Calculated properties

We ran DFT-PBEsol on Ba2Sr2Ag4SbAs3 [Cm] (remark: doubtful: it relaxed to a cell whose proportions differ from the given one's by over 8%) and found that its volume of the conventional unit cell (24 atoms) is 629.0 Å³.
We ran r²SCAN+rVV10 on tetragonal K₂GeI₆ [P4/mnc, no. 128] and found that its cell volume V is 682.9 Å³, its number of atoms in the cell is 18 and its volume per atom is 37.94 Å³.
When monoclinic ordered Zr₀.₅Ti₀.₅F₂ [Pm, no. 6] is calculated with r²SCAN+D3(BJ), the conventional cell volume (6 atoms) is 75.39 Å³.
We ran DFT-r2SCAN on monoclinic Mn₄TaS₈ [Cm, no. 8] and found that its unit-cell volume (Z = 2) is 533.5 Å³.